Calculations on a cadmium antisite on the sodium site (Cd(Na)) in Na4CdU3N8 (No. 166) (3a position, fractional coordinates 0, 0, 0, equilibrated with the crystal's decomposition phases) with r2SCAN with HSE06 band edges yield a formation energy in the +1 charge state with the Fermi level at the valence band maximum of -0.27 eV and a formation energy in the 0 charge state with the Fermi level at the valence band maximum of 1.16 eV.

Calculations on substitutional fluorine on the oxygen site (F(O)) in Sr6Pd5O15 (No. 5) (4c site (0.14, 0.85, 0.85), in equilibrium with the host's decomposition products) with r2SCAN with HSE06 band edges yield a formation energy in the +1 charge state with the Fermi level at the valence band maximum of -0.35 eV, a formation energy in the 0 charge state with the Fermi level at the valence band maximum of 0.96 eV and a formation energy in the -1 charge state with the Fermi level at the valence band maximum of 2.61 eV.

With r2SCAN+rVV10 with HSE06 band edges, we obtain for a gallium vacancy (V(Ga)) in YGaS3 (No. 40) (at the allowed chemical potentials that minimize its formation energy) (remark: further charges may be stable) a formation energy in the +3 charge state with the Fermi level at the valence band maximum of -0.05 eV, a formation energy in the +2 charge state with the Fermi level at the valence band maximum of 0.37 eV, a formation energy in the +1 charge state with the Fermi level at the valence band maximum of 0.61 eV, a formation energy in the 0 charge state with the Fermi level at the valence band maximum of 2.25 eV, a formation energy in the -1 charge state with the Fermi level at the valence band maximum of 3.52 eV and a formation energy in the -2 charge state with the Fermi level at the valence band maximum of 5.53 eV.

Calculations on substitutional iodine on the tellurium site (I(Te)) in Al2Te5 (No. 12) (Wyckoff 4i, x = 0.41, y = 0, z = 0.12, growth conditions giving the defect its lowest formation energy) with r2SCAN+rVV10 with HSE06 band edges (remark: further charges may be stable) yield a formation energy in the +1 charge state with the Fermi level at the valence band maximum of 0.27 eV and a formation energy in the -1 charge state with the Fermi level at the valence band maximum of 2.50 eV.

Calculations on substitutional lead on the indium site (Pb(In)) in cubic indium oxide (Wyckoff 24d, x = 0.28, y = 0, z = 0.25, optimal growth conditions for forming this defect) with r2SCAN with HSE06 band edges (remark: further charges may be stable) yield a formation energy in the +1 charge state with the Fermi level at the valence band maximum of -1.62 eV and a formation energy in the -1 charge state with the Fermi level at the valence band maximum of 4.01 eV.

Calculations on S vacancy in CdZnS2 (Pna21) (site 4a at 0.1 0.14 0.61, in the growth that favours it most) with r2SCAN with HSE06 band edges (remark: further charges may be stable) yield a formation energy in the +2 charge state with the Fermi level at the valence band maximum of -1.13 eV, a formation energy in the +1 charge state with the Fermi level at the valence band maximum of 0.62 eV and a formation energy in the 0 charge state with the Fermi level at the valence band maximum of 1.65 eV.

With r2SCAN+rVV10 with HSE06 band edges, we obtain for Al on In's site in Ag2InAlSe4 (I-4) (in the growth that favours it most) a formation energy in the 0 charge state with the Fermi level at the valence band maximum of 0.05 eV.

With r2SCAN with HSE06 band edges, we obtain for a fluorine self-interstitial (F(i)) in perovskite potassium magnesium fluoride (at the allowed chemical potentials that minimize its formation energy) a formation energy in the +1 charge state with the Fermi level at the valence band maximum of 1.65 eV, a formation energy in the 0 charge state with the Fermi level at the valence band maximum of 2.61 eV and a formation energy in the -1 charge state with the Fermi level at the valence band maximum of 5.88 eV.

Calculations on substitutional sodium on the barium site (Na(Ba)) in barium telluride (BaTe) (No. 194) (at the allowed chemical potentials that minimize its formation energy) with r2SCAN+rVV10 with HSE06 band edges (remark: further charges may be stable) yield a formation energy in the +1 charge state with the Fermi level at the valence band maximum of 0.99 eV, a formation energy in the 0 charge state with the Fermi level at the valence band maximum of 0.95 eV and a formation energy in the -1 charge state with the Fermi level at the valence band maximum of 1.15 eV.

With r2SCAN+rVV10 with HSE06 band edges, we obtain for substitutional chlorine on the sulfur site (Cl(S)) in SrY2S4 (No. 63) (Wyckoff position 4c at (0, 0.45, 0.25), growth conditions giving the defect its lowest formation energy) a formation energy in the +1 charge state with the Fermi level at the valence band maximum of -2.31 eV and a formation energy in the 0 charge state with the Fermi level at the valence band maximum of -0.09 eV.

With r2SCAN+rVV10 with HSE06 band edges, we obtain for a praseodymium vacancy (V(Pr)) in CsPrS2 (No. 166) (at the allowed chemical potentials that minimize its formation energy) (remark: further charges may be stable) a formation energy in the -3 charge state with the Fermi level at the valence band maximum of 7.73 eV.

With r2SCAN with HSE06 band edges, we obtain for a calcium self-interstitial (Ca(i)) in Ca2Pt3O8 (No. 166) (at the chemical potentials of the host's decomposition phases) (remark: further charges may be stable) a formation energy in the +2 charge state with the Fermi level at the valence band maximum of 1.28 eV, a formation energy in the +1 charge state with the Fermi level at the valence band maximum of 3.23 eV and a formation energy in the 0 charge state with the Fermi level at the valence band maximum of 4.33 eV.

Calculations on substitutional fluorine on the selenium site (F(Se)) in ordered Mg0.25Cd0.25Zn0.5Se (No. 121) (at the allowed chemical potentials that minimize its formation energy) with r2SCAN+rVV10 with HSE06 band edges yield a formation energy in the +1 charge state with the Fermi level at the valence band maximum of 0.44 eV and a formation energy in the -1 charge state with the Fermi level at the valence band maximum of 4.29 eV.

With r2SCAN with HSE06 band edges, we obtain for substitutional fluorine on the oxygen site (F(O)) in 3R-copper aluminum oxide (at the allowed chemical potentials that minimize its formation energy) a formation energy in the +1 charge state with the Fermi level at the valence band maximum of 0.63 eV and a formation energy in the -1 charge state with the Fermi level at the valence band maximum of 6.67 eV.

With r2SCAN with HSE06 band edges, we obtain for F on O's site in brookite TiO2 (Pbca) (site 8c at 0.18 0.51 0.35, in the growth that favours it most) (remark: further charges may be stable) a formation energy in the +1 charge state with the Fermi level at the valence band maximum of -3.40 eV.

Calculations on La on Sr's site in Sr3BiN (Pm-3m) (in the growth that favours it most) with r2SCAN+rVV10 with HSE06 band edges yield a formation energy in the +1 charge state with the Fermi level at the valence band maximum of -0.82 eV and a formation energy in the 0 charge state with the Fermi level at the valence band maximum of 0.10 eV.

Calculations on a vanadium vacancy (Vac(V)) in CuMgVO4 (No. 63) (at the allowed chemical potentials that minimize its formation energy) with r2SCAN with HSE06 band edges yield a formation energy in the -3 charge state with the Fermi level at the valence band maximum of 6.50 eV.

With r2SCAN with HSE06 band edges, we obtain for a zinc antisite on the aluminum site (Zn(Al)) in ZnAl10O16 (No. 160) (Wyckoff 3a (0, 0, 0.62), at the chemical potential limit that most favors the defect) (remark: further charges may be stable) a formation energy in the 0 charge state with the Fermi level at the valence band maximum of 1.06 eV and a formation energy in the -1 charge state with the Fermi level at the valence band maximum of 2.35 eV.

With r2SCAN+rVV10 with HSE06 band edges, we obtain for W vacancy in W3Se4S2 (P-6m2) (site 2h at 1/3 2/3 0.32, in the growth that favours it most) (remark: The perfect crystal gains by a distortion that a defect or a carrier set off in another calculation, so it is probably unstable at 0 K, and these numbers are for the undistorted form) a formation energy in the 0 charge state with the Fermi level at the valence band maximum of 3.52 eV and a formation energy in the -1 charge state with the Fermi level at the valence band maximum of 4.29 eV.

Calculations on an aluminum self-interstitial (Al(i)) in aluminum nitride (AlN) (No. 136) (at the allowed chemical potentials that minimize its formation energy) with r2SCAN with HSE06 band edges yield a formation energy in the -3 charge state with the Fermi level at the valence band maximum of 24.41 eV.

Calculations on substitutional chlorine on the oxygen site (Cl(O)) in delafossite LaCuO2 (at the allowed chemical potentials that minimize its formation energy) with r2SCAN with HSE06 band edges yield a formation energy in the +1 charge state with the Fermi level at the valence band maximum of 0.28 eV.

With r2SCAN with HSE06 band edges, we obtain for an oxygen self-interstitial (O(i)) in hafnium pyrovanadate (HfV2O7) (No. 205) (at the allowed chemical potentials that minimize its formation energy) a formation energy in the +2 charge state with the Fermi level at the valence band maximum of 0.33 eV, a formation energy in the +1 charge state with the Fermi level at the valence band maximum of 0.71 eV, a formation energy in the 0 charge state with the Fermi level at the valence band maximum of 2.26 eV and a formation energy in the -2 charge state with the Fermi level at the valence band maximum of 7.20 eV.

With r2SCAN with HSE06 band edges, we obtain for Cr on Ga's site in Ga4SnO7 (Pmn21) (site 4b at 0.24 0.68 0.02, in the growth that favours it most) (remark: further charges may be stable) a formation energy in the +2 charge state with the Fermi level at the valence band maximum of -0.85 eV, a formation energy in the +1 charge state with the Fermi level at the valence band maximum of -0.48 eV, a formation energy in the 0 charge state with the Fermi level at the valence band maximum of 1.08 eV and a formation energy in the -1 charge state with the Fermi level at the valence band maximum of 4.76 eV.

Calculations on an oxygen vacancy (V(O)) in Bi2CuSbO6 (No. 14) (site 4e, (x, y, z) = (0.33, 0.72, 0.44), μ limit with the lowest defect E_form) with r2SCAN with HSE06 band edges (remark: further charges may be stable) yield a formation energy in the +2 charge state with the Fermi level at the valence band maximum of -0.74 eV and a formation energy in the 0 charge state with the Fermi level at the valence band maximum of 1.52 eV.